r²SCAN+rVV10 predicts that SrPb3Se4 (space group Pm-3m) has a cell volume of 234.3 Å³ and a number of formula units Z of 1.

DFT-r2SCAN gives SrAc2O4 (space group I-42d, #122) a cell volume of 467.0 Å³ and a number of formula units Z of 4.

revPBE gives rock-salt thorium(IV) carbide (space group Fm-3m, #225) a cell volume of 154.8 Å³ and a number of formula units Z of 4.

PET-MAD-S 1.6 (machine-learned potential) gives VNbC2 (space group R-3m) a cell volume (hexagonal axes) of 122.2 Å³ and a number of atoms in the cell of 12.